DFT results

Crystal, Symmetry, System, Method, Remark, Surface formation energy [J/m²]
LaThCo₄B₄ (lanthanum thorium cobalt boride), F222, "(101) slab, NM calculation", r2SCAN, -, 1.74
half-Heusler BiRhZr(100), -, "terminated by half a plane of Rh, with ZrBi beneath", r2SCAN, -, 1.53
Tl3AsO4, P63, "(10-10) surface, ending in Tl over O and Tl", r2SCAN, -, 0.16
Ga₂Se₃ (gallium selenide), R3̄m, (0001) slab, r2SCAN+rVV10, -, 0.16
Sc₃As₂Se(105), Immm, -, r2SCAN, -, 0.85
Na₂PtO₂ (sodium platinum oxide), Immm, (010) slab, r2SCAN, -, 0.80
YMg4Pd15, P4/mmm, (100) surface, r2SCAN, -, 1.55
La-Ni-In compound LaNiIn₄, Cmcm, "(130) slab, NM calculation", r2SCAN, -, 0.90
Ir₃Zn₂Si (iridium zinc silicide), P3̄m1, (101̄3) slab, r2SCAN, -, 2.02
CuWO₄ (copper tungsten oxide), P1̄, "(110) slab, O-terminated, with WO beneath", r2SCAN, -, 0.27
Al₆Ge₅ (aluminum germanide), R3̄c, (101̄1) slab, r2SCAN, -, 0.90
Cs₂Cd₃Te₄ (cesium cadmium telluride), Ibam, (001) slab, r2SCAN+rVV10, may be polar, 0.70
Cs₄SnTe₄ (cesium tin telluride), I4̄2m, (105) slab, r2SCAN+rVV10, -, 0.26
AgTaS₃ (silver tantalum sulfide), Cmcm, "(011) slab, S-terminated, with S beneath", r2SCAN, -, 0.30
Sr₂K₂Si₂O₇(101̄1), P3̄1m, -, r2SCAN, -, 0.76
MgAgCl₃ (magnesium silver chloride), R3̄, "(112̄0) slab, film 13.0 angstroms in thickness", LDA, doubtful: it includes the strain energy of another functional's geometry, 0.34
Pt-Au compound PtAu₃, P6̄m2, "(112̄0) slab, film 8.4 angstroms in thickness", HSE06, doubtful: it includes the strain energy of another functional's geometry, 1.21
Fe₅AlB₂ (iron aluminum boride), I4/mcm, (114) slab, r2SCAN, -, 2.23
CuIn3, P21/m, "(110) surface, 3.5 Å film", optPBE-vdW, doubtful: it includes the strain energy of another functional's geometry, 0.58
BaGaGe (barium gallium germanide), P6₃/mmc, (112̄0) slab, r2SCAN+rVV10, -, 0.83
Ni-Zn-Al compound NiZnAl₄, P4/mmm, "(111) slab, NM calculation", r2SCAN, -, 1.36
Lu-Hf-Re compound LuHf₂Re₆, R3̄m, (101̄4) slab, r2SCAN, -, 2.95
Sr₂YTaO₆ (strontium yttrium tantalum oxide), I4/m, (100) slab, r2SCAN, -, 1.24
ZnTlB₅O₁₀(101̄), P2₁/c, -, r2SCAN, -, 0.87
Ni₁₉Li₂Si₆O₃₂(101̄), C2/m, -, r2SCAN, may be polar, 1.54
Zr2TiN, Immm, (105) surface, PBEsol, -, 1.96
Al4SiO8, C2/m, "(010) surface, ending in Al4SiO8 over Al4SiO8", r2SCAN, -, 2.06
TmCuAs₂ (thulium copper arsenide), P4/nmm, "(001) slab, terminated by half a plane of As, with Tm beneath", r2SCAN, -, 1.04
MgI2, P42/mnm, (100) surface, r2SCAN, -, 0.09
Ba6O5F, C2/m, "(010) surface, 17.4 Å film", PBEsol, -, 0.93
ε-Ti2N, P42/mnm, "(001) surface, ending in half a plane of Ti2N over Ti2N", r2SCAN, -, 3.02
Cu₃Co₈V₅Ti₃Si₈(010), Pmm2, NM calculation, r2SCAN, -, 2.48